DFT results

## tetragonal ordered MgSe0.5S0.5 (space group No. 122), valence-band holes
HSE06 + SOC results
Seebeck coefficient (1e+18 cm⁻³ doping, 600 K): 748 uV/K
Seebeck coefficient (1e+19 cm⁻³ doping, 600 K): 550 uV/K
Seebeck coefficient (1e+20 cm⁻³ doping, 600 K): 354 uV/K
Seebeck coefficient (1e+21 cm⁻³ doping, 600 K): 172 uV/K

## hexagonal Cr2ZnN (space group No. 194), double counting: following, bands: r2scan, kelvin: 600
r²SCAN+DMFT at 600 K, paramagnetic results
DMFT-calculated electronic gap of the paramagnet: 0.0 eV
maximum persistent local magnetic moment along one axis in the paramagnetic state (DMFT): 0.51 μB
highest DMFT-calculated instantaneous local moment along the quantization axis: 2.07 μB

## tetragonal Ga2SiSe (space group No. 122), (001) surface, terminated by a half layer of Ga, with SiSe beneath, from the bulk band edges
r²SCAN results
surface electron affinity χ: 3.6 eV

## YAgSSe (space group P21), at 8 GPa
HSE results
computed band gap Eg: 1.8 eV